Computed values

| Formula | Symmetry | Theory | 5d-projected local density of states at the Fermi level per eV per lanthanum atom | 4f-projected local density of states at the Fermi level per eV per lanthanum atom | 3d-projected local density of states at the Fermi level per eV per cobalt atom | 5d-projected local density of states at the Fermi level per eV per platinum atom | 2p-projected local density of states at the Fermi level per eV per nitrogen atom |
|---|---|---|---|---|---|---|---|
| CoLa2NPt | P4/mmm | r²SCAN | 0.31 | 0.047 | 0.45 | 0.11 | 0.043 |